Computed values

When RbNdP4O12 [P21/c] is calculated with r2SCAN, the Rb 4p orbital occupancy per atom is 6.0, the mean energy of the filled rubidium 4p states measured from the valence band edge is -8.07 eV, the Nd 5d orbital occupancy per atom is 1.1, the mean energy of the filled neodymium 5d states measured from the valence band edge is -3.31 eV, the P 3p orbital occupancy per atom is 1.1 and the mean energy of the filled phosphorus 3p states measured from the valence band edge is -5.34 eV.

When C2H10MgN8O4 [P21/c] is calculated with r2SCAN+rVV10, the C 2p orbital occupancy per atom is 2.6, the mean energy of the filled carbon 2p states measured from the valence band edge is -4.33 eV, the O 2p orbital occupancy per atom is 5.1, the mean energy of the filled oxygen 2p states measured from the valence band edge is -3.06 eV, the N 2p orbital occupancy per atom is 3.4 and the mean energy of the filled nitrogen 2p states measured from the valence band edge is -3.00 eV.

When Ca2MgNi4As3 [P-4m2] is calculated with r2SCAN, the Ni 3d orbital occupancy per atom is 9.0, the normalized first moment of the occupied Ni 3d projected density of states about EF is -1.87 eV, the As 4s orbital occupancy per atom is 1.7, the normalized first moment of the occupied As 4s projected density of states about EF is -11.89 eV, the As 4p orbital occupancy per atom is 4.3 and the normalized first moment of the occupied As 4p projected density of states about EF is -4.10 eV.

We ran r2SCAN on Tl2F5 [C2/c] and found that its Tl 6s orbital occupancy per atom is 0.9, its normalized first moment of the occupied Tl 6s projected density of states about EF is -5.97 eV, its Tl 6p orbital occupancy per atom is 0.6, its normalized first moment of the occupied Tl 6p projected density of states about EF is -5.74 eV, its F 2p orbital occupancy per atom is 5.5 and its normalized first moment of the occupied F 2p projected density of states about EF is -5.01 eV.

When Y2Ga2Al [C2/m] is calculated with r2SCAN, the Y 4d orbital occupancy per atom is 2.1, the normalized first moment of the occupied Y 4d projected density of states about EF is -1.93 eV, the Ga 4s orbital occupancy per atom is 1.1, the normalized first moment of the occupied Ga 4s projected density of states about EF is -6.69 eV, the Ga 4p orbital occupancy per atom is 2.4 and the normalized first moment of the occupied Ga 4p projected density of states about EF is -2.50 eV.

When C16H16N4O6S2 [P-1] is calculated with r2SCAN+rVV10, the N 2p orbital occupancy per atom is 3.6, the mean energy of the filled nitrogen 2p states measured from the valence band edge is -6.88 eV, the S 3p orbital occupancy per atom is 1.5 and the mean energy of the filled sulfur 3p states measured from the valence band edge is -6.90 eV.

When Ba3PbTa2O9 [P-3m1] is calculated with r2SCAN, the Ba 5p orbital occupancy per atom is 5.9, the mean energy of the filled barium 5p states measured from the valence band edge is -12.12 eV, the Pb 6s orbital occupancy per atom is 1.8, the mean energy of the filled lead 6s states measured from the valence band edge is -5.60 eV, the Pb 6p orbital occupancy per atom is 0.9 and the mean energy of the filled lead 6p states measured from the valence band edge is -4.27 eV.

We ran r2SCAN on Y3RhIr2Ga2Sn [Amm2] and found that its Y 4d orbital occupancy per atom is 2.0, its normalized first moment of the occupied Y 4d projected density of states about EF is -2.74 eV, its Rh 4d orbital occupancy per atom is 8.4, its normalized first moment of the occupied Rh 4d projected density of states about EF is -2.50 eV, its Ir 5d orbital occupancy per atom is 8.2 and its normalized first moment of the occupied Ir 5d projected density of states about EF is -2.54 eV.

When Y2FePt4Si3 [P-4m2] is calculated with r2SCAN, the Y 4d orbital occupancy per atom is 2.1, the normalized first moment of the occupied Y 4d projected density of states about EF is -2.81 eV, the Fe 3d orbital occupancy per atom is 6.6, the normalized first moment of the occupied Fe 3d projected density of states about EF is -3.17 eV, the Pt 5d orbital occupancy per atom is 9.0 and the normalized first moment of the occupied Pt 5d projected density of states about EF is -4.41 eV.

We ran r2SCAN+U on CoSnF6 [R-3] and found that its Co 3d orbital occupancy per atom is 7.1, its mean energy of the filled cobalt 3d states measured from the valence band edge is -2.00 eV, its Sn 5s orbital occupancy per atom is 0.5, its mean energy of the filled tin 5s states measured from the valence band edge is -7.91 eV, its Sn 5p orbital occupancy per atom is 0.6 and its mean energy of the filled tin 5p states measured from the valence band edge is -5.39 eV.

When La2Pt4Ge3Bi [P-4m2] is calculated with r2SCAN, the Bi 6p orbital occupancy per atom is 3.1 and the normalized first moment of the occupied Bi 6p projected density of states about EF is -4.06 eV.

We ran r2SCAN+rVV10 on rocksalt MgTe and found that its Te 5s orbital occupancy per atom is 1.9, its mean energy of the filled tellurium 5s states measured from the valence band edge is -10.58 eV, its Te 5p orbital occupancy per atom is 5.3 and its mean energy of the filled tellurium 5p states measured from the valence band edge is -2.15 eV.

We ran r2SCAN on Sc4PtGa3 [P4/mmm] and found that its Sc 3d orbital occupancy per atom is 1.9, its normalized first moment of the occupied Sc 3d projected density of states about EF is -2.31 eV, its Pt 5d orbital occupancy per atom is 9.0, its normalized first moment of the occupied Pt 5d projected density of states about EF is -3.92 eV, its Ga 4s orbital occupancy per atom is 1.2 and its normalized first moment of the occupied Ga 4s projected density of states about EF is -6.79 eV.

When ordered PtTe0.5Se1.5 [C2/m] is calculated with r2SCAN+rVV10, the Se 4p orbital occupancy per atom is 4.3 and the mean energy of the filled selenium 4p states measured from the valence band edge is -3.55 eV.

We ran r2SCAN on Th7Ru3 [P63mc] and found that its Th 6d orbital occupancy per atom is 2.8, its normalized first moment of the occupied Th 6d projected density of states about EF is -1.95 eV, its Th 5f orbital occupancy per atom is 0.5, its normalized first moment of the occupied Th 5f projected density of states about EF is -1.58 eV, its Ru 4d orbital occupancy per atom is 7.3 and its normalized first moment of the occupied Ru 4d projected density of states about EF is -2.52 eV.

We ran r2SCAN+rVV10 on CsYInSe3 [P21/m] and found that its Se 4p orbital occupancy per atom is 4.7 and its normalized first moment of the occupied Se 4p projected density of states about EF is -1.96 eV.

We ran r2SCAN on La2PtSn4 [Amm2] and found that its La 5d orbital occupancy per atom is 2.1, its normalized first moment of the occupied La 5d projected density of states about EF is -2.14 eV, its La 4f orbital occupancy per atom is 0.2, its normalized first moment of the occupied La 4f projected density of states about EF is -1.39 eV, its Pt 5d orbital occupancy per atom is 9.0 and its normalized first moment of the occupied Pt 5d projected density of states about EF is -3.65 eV.

When Tl2Ti(IO3)6 [R-3] is calculated with r2SCAN, the Tl 6s orbital occupancy per atom is 1.9, the mean energy of the filled thallium 6s states measured from the valence band edge is -1.90 eV, the Tl 6p orbital occupancy per atom is 0.5, the mean energy of the filled thallium 6p states measured from the valence band edge is -2.91 eV, the Ti 3d orbital occupancy per atom is 1.9 and the mean energy of the filled titanium 3d states measured from the valence band edge is -3.70 eV.

When LaAu3(CN)6·3H2O [P63/mcm] is calculated with r2SCAN+rVV10, the H 1s orbital occupancy per atom is 0.4 and the mean energy of the filled hydrogen 1s states measured from the valence band edge is -8.42 eV.

We ran r2SCAN+U on Mg14CoCrO16 [Pmmm] and found that its Co 3d orbital occupancy per atom is 7.7, its normalized first moment of the occupied Co 3d projected density of states about EF is -2.40 eV, its Cr 3d orbital occupancy per atom is 4.3, its normalized first moment of the occupied Cr 3d projected density of states about EF is -4.21 eV, its O 2p orbital occupancy per atom is 5.5 and its normalized first moment of the occupied O 2p projected density of states about EF is -5.71 eV.

When CaAg2Al2 [P4/nmm] is calculated with r2SCAN, the Ag 4d orbital occupancy per atom is 9.8, the normalized first moment of the occupied Ag 4d projected density of states about EF is -5.60 eV, the Al 3p orbital occupancy per atom is 2.6 and the normalized first moment of the occupied Al 3p projected density of states about EF is -2.57 eV.

When CeTeCl [Pnma] is calculated with r2SCAN+rVV10, the Ce 5d orbital occupancy per atom is 1.7, the Ce 4f orbital occupancy per atom is 1.2, the mean energy of the filled cerium 4f states measured from the valence band edge is -0.21 eV, the Te 5s orbital occupancy per atom is 1.7, the mean energy of the filled tellurium 5s states measured from the valence band edge is -10.38 eV and the Te 5p orbital occupancy per atom is 4.5.

We ran r2SCAN+rVV10 on Te2O3F3 [R-3] and found that its F 2p orbital occupancy per atom is 5.6 and its mean energy of the filled fluorine 2p states measured from the valence band edge is -3.35 eV.

When Eu3Pd4As4 [Pmmm] is calculated with r2SCAN, the Eu 5d orbital occupancy per atom is 1.6, the Eu 4f orbital occupancy per atom is 6.8, the normalized first moment of the occupied Eu 4f projected density of states about EF is -0.27 eV, the Pd 4d orbital occupancy per atom is 9.2, the normalized first moment of the occupied Pd 4d projected density of states about EF is -3.18 eV and the As 4s orbital occupancy per atom is 1.5.